DFT results

- PtPb4 [Ccce]: PBEsol electronic density of states near the Fermi level (within about 0.2 eV) 0.477 states/eV per atom
- TiAu₂Al [Fm-3m]: MS2 electronic density of states near the Fermi level (within about 0.2 eV) 0.445 states/eV per atom